Computed values

| Crystal | Symmetry | Case | Theory | Remark | Result | experimental value |
|---|---|---|---|---|---|---|
| LaZnSbO | P4/nmm | Al on Zn's site, in the growth that favours it most | r2SCAN with HSE06 band edges | - | E_f(q = +1, EF = E_VBM) 1.16 eV; E_f(q = 0, EF = E_VBM) 1.74 eV | - |
| Zn₂PdCa₂ | No. 15 | - | r2SCAN | - | electric field gradient (EFG) Vzz at calcium nuclei -0.37 ×10²¹ V/m²; calcium electric field gradient (EFG) asymmetry parameter 0.59; Ca quadrupolar coupling magnitude 0.369 MHz; Ca NQR frequency ν_NQR (highest line) 0.076 MHz; electric field gradient (EFG) Vzz at palladium nuclei 1.36 ×10²¹ V/m²; palladium electric field gradient (EFG) asymmetry parameter 0.48 | - |
| wurtzite AlN | P63mc | - | PBEsol | - | frequency of the lowest Γ-point optical mode (negative values denote imaginary frequencies) 235.4 cm⁻¹; mean κ_lat (T = 300 K) 311.4 W m⁻¹ K⁻¹; lattice thermal conductivity perpendicular to the c axis at 300 K 322.1 W m⁻¹ K⁻¹; lattice thermal conductivity in the c direction at 300 K 290.0 W m⁻¹ K⁻¹; Tr(κL)/3 at 300 K with zero isotopic mass variance 311.8 W m⁻¹ K⁻¹ | thermal conductivity = 170 W/(m K) (packaging material), thermal conductivity = 2.5 W/(cm K), or 250 W/(m K) (wurtzite, single crystal, 300 K), thermal conductivity = 285 W/(m K) (hexagonal) |
| SnCs₂I₄ | No. 139 | - | r2SCAN+rVV10 shifted to the HSE06 gap | - | computed absorption edge offset above Eg 0.00 eV; optical absorption edge at 10 μm⁻¹ (direct transitions only) 1.82 eV; α at 589 nm (direct transitions only) 13 per μm; maximum theoretical PV efficiency for a 0.5-micrometer-thick absorber (direct absorption only) 33.4 % | - |
| NbLaSrBaO₆ | No. 8 | - | PBEsol | doubtful: the cell and its end members may not have kept one structure | E_mix (ref. Ba₂LaNbO₆ and Sr₂LaNbO₆, both C2/m) 3.639 meV per atom | - |
| Ni₃VO₈As | No. 12 | - | r2SCAN+U | - | a-axis electron effective mass 12 m0; effective electron mass in the b direction 21 m0 | - |
| Nb₈Hf | No. 12 | - | r2SCAN | - | R(450 nm) 54 %; R(550 nm) 52 %; R(633 nm) 56 %; R(650 nm) 59 % | - |
| C₂₈H₂₄Cu₂N₆O₁₂ | No. 2 | - | r2SCAN+rVV10 | - | ΔEf -0.3 eV per atom | - |